Calculated properties

VSn4S6Se4 (space group P3m1)
functional: PBEsol+DMFT
Sommerfeld parameter γ: 81.63 mJ/(mol K²)

SrPdSn2 (space group Cmcm)
functional: r²SCAN
ΔE_hull: 9 meV per atom
atomization energy per atom: 3.81 eV/atom
D(EF): 0.31 per eV per atom
γ_bare: 2.96 mJ/(mol K²)
density ρ: 7.03 g cm⁻³
formation energy E_f calculated with spin–orbit coupling (SOC): -0.705 eV/atom

Hf4PdZn (space group Cmmm)
functional: PBEsol+DMFT
Sommerfeld parameter γ: 4.776 mJ/(mol K²)

ScRh2Ga4 (space group R-3m)
functional: PBEsol+DMFT
Sommerfeld parameter γ: 8.981 mJ/(mol K²)